Task: estimate the r²SCAN result for KTaF6 [P42/mcm].
Answer: m*_DOS (electrons) 38 m0, NC (300 K) 5.8e+21 per cm³, gap to the next-higher conduction band 0.00 eV, effective hole mass 13 m0, mdh* 12 m0 and effective DOS Nv (T = 300 K) 9.8e+20 per cm³

Q: What does r²SCAN give for Ca3C3S [P1]?
A: The C11 is 126 GPa, the C12 is 28.0 GPa, the C13 is 40.0 GPa, the C22 is 131 GPa, the C23 is 58.5 GPa and the C33 is 114 GPa.

Task: estimate the r²SCAN result for Ir2HfAl [I4/mmm].
Answer: volume 15.6 Å^3/atom

Q: What does HSE give for ZnSe [Fm-3m] (+1% biaxial strain parallel to (001))?
A: The density of states within about 0.2 eV of the Fermi energy is 0.158 states/eV per atom, the Fermi-surface average of vF is 3.890 10⁵ m/s, the energy difference ΔE with respect to the unstrained lattice is 1.572 meV/atom and the mean biaxial stress (tension positive) is 1.293 GPa.

Task: estimate the r²SCAN result for a dilute Os solute in Ti3InC2 [P63/mmc].
Answer: enthalpy of solution of Os 0.72 eV, heat of solution of osmium at its solubility limit 0.96 eV and lattice volume change per dissolved osmium atom -3.9 Å^3

Q: What does r²SCAN give for Sr3SnO4(110) surface [I-43m]?
A: The surface formation energy is 0.85 J m⁻².

Task: estimate the r²SCAN result for Zn12In [I4/mmm].
Answer: R(450 nm) 86 %, R(550 nm) 87 %, R(633 nm) 88 % and R(650 nm) 88 %

Q: What does LDA give for Ag2Sc4BiAsSe4 [C222]?
A: The E_form is -0.78 eV/atom.